First-principles data

compound  symmetry  system  functional  remark  result
tetragonal BeCdSn2As4  #82  temperature: 600 K  r2SCAN+rVV10  -  a-axis lattice thermal conductivity of a single 100 nm grain 3.0 W/m·K; lattice thermal conductivity κL of an individual 100 nm crystallite along the b axis 3.0 W/m·K; intragranular κ_lat along the c axis (grain size 100 nm) 2.3 W/m·K
monoclinic InAl2P3  #9  -  ensemble Monte Carlo (on r2SCAN's valleys corrected by HSE06)  -  600 K electron drift velocity under an applied field of 100 kV/cm 0.78 10⁷ cm/s
TbBi2O4Cl  P4/mmm  -  r2SCAN  -  electric field gradient Vzz at Bi -25.2 ×10²¹ V/m²; asymmetry parameter of the electric field gradient at Bi 0.00; Bi NQCC (absolute value) 257 MHz; highest Bi NQR frequency 42.8 MHz; electric field gradient Vzz at O 6.68 ×10²¹ V/m²; asymmetry parameter of the electric field gradient at O 0.94
orthorhombic Sr3AcSb2N  #71  -  r2SCAN+rVV10  -  hull distance 0.0 meV/atom; cohesive energy Ec 4.17 eV per atom; theoretical density 5.55 g/cm3; energy of formation including the spin-orbit interaction -1.306 eV per atom
hexagonal Cr4AuGaC2  #187  -  r2SCAN  -  theoretical density 8.49 g/cm3
monoclinic YAlSe3  #8  -  r2SCAN+rVV10 shifted to the HSE06 gap  -  static index of refraction (electronic only) 2.50; electronic part of the relative permittivity (εel) 6.24; index of refraction n for 589 nm light 2.74; Δn (long-wavelength limit) 0.061; birefringence value (Δn) at λ = 589 nm 0.106; E_onset (direct absorption, α = 1/μm) 2.27 eV
tetragonal Mg5Pd4Sn  #123  -  r2SCAN  -  theoretical density 6.42 g/cm3
rhombohedral BaMgAgGa  #160  P = 1.5 GPa  r2SCAN  -  dilatation ΔV/V -3.801 %
rhombohedral Ti8C5 (01-12) on top of tetragonal titanium trialuminide (001)  -  -  r2SCAN+rVV10  -  shortest interatomic distance across the interface 2.12 Å
platinum disulfide/zirconium disulfide vdW heterojunction  -  -  r2SCAN+rVV10  -  Eb 14.22 meV/Å^2; d_int 3.297 Å; interface dipole -0.042 eV
RbGaGeBr6  P312  -  PET-OMat-S (machine-learned potential)  without LO-TO splitting  ω_max(Γ) 196 cm-1
tetragonal Zr2WN2  #129  (001) slab  r2SCAN  -  surface energy γ 1.4 J/m²
TlSe-type InGaTe2  -  -  r2SCAN  doubtful: the gap is so narrow that the bands may be crossed or inverted  theoretical minimum vertical band gap 0.069 eV
orthorhombic MoPd4Cu  #47  -  r2SCAN  -  ħω_p (intraband, unscreened) 5.13 eV; smallest eigenvalue of the unscreened plasma frequency tensor 4.23 eV; energy of the lowest plasmon mode 9.18 eV; LSPR quality factor −ε′/ε″ (λ = 633 nm) 0.21; absorptance averaged over the solar spectrum in the opaque limit 31 %; light transmittance τv of a 10 nm layer 11 %
tetragonal lanthanum diselenide  #129  (111) slab, La termination above Se  r2SCAN+rVV10  -  surface energy γ 0.6 J/m²
orthorhombic Ba4InSbO8  #65  -  r2SCAN  -  frequency of the highest phonon mode 710 cm-1; average phonon frequency 263 cm-1; TD derived from the average phonon frequency 505 K; width of the largest phonon bandgap 22 cm-1; ZPE 49.0 meV/atom; specific heat at constant volume at 298 K 0.324 J/g·K